First-principles data

SrPt2InGe (P4/nmm) was studied in r²SCAN, where its unscreened plasma energy of free electrons equals 5.00 eV, its least unscreened plasma energy over polarisations equals 4.44 eV, its lowest plasmon equals 13.29 eV, its plasmonic quality −ε1/ε2 at 633 nm equals 0.82, its sunlight absorbed by an opaque piece equals 35 % and its daylight through a 10 nm film equals 42 %.